Within DFT-r2SCAN, BaIn₂Sn₂Yb [P6̄m2] is found to have a magnetic moment of 0.00 μB per formula unit.
MgSb₂Te₄ [C2/m] was studied in r2SCAN+rVV10, where its net moment equals 0.00 μB/formula unit.
BaNaO₃Tl [Cmcm] was studied in DFT-r2SCAN, where its net moment per formula unit equals 0.00 μB.
Al₃Co₉Cu₄Ni₄Y₄ [P6/mmm] was studied in DFT-r2SCAN (remark: the magnetic order is undecided), where its net magnetic moment equals 0.00 μB/formula unit.